Computed values

[r2SCAN+rVV10] Pb(111) on YPO4(100) (zircon structure): equilibrium interfacial distance d_0 = 2.50 Å
[r²SCAN] Tb2Ni2In (Cmmm), (110) surface, ending in Tb over Ni: azimuthally averaged tensile surface stress = 1.5 N/m
[OFR2] ZnGeSe (P3m1): volume per atom = 19 Å³/atom
[HSE] orthorhombic AsCa2HgP (No. 36), temperature: 300: c-axis κ_l at room temperature obtained by solving the BTE at the HSE06 level = 0.78 W m⁻¹ K⁻¹